Computed values

Task: estimate the r²SCAN, intrinsic part, bands filled at 300 K result for HgPd4Te3 (Imm2).
Answer: collinear spin Hall conductivity from r2SCAN with spins parallel to the spin current 235 ħ/e S/cm and spin Hall conductivity (r2SCAN) 196 ħ/e S/cm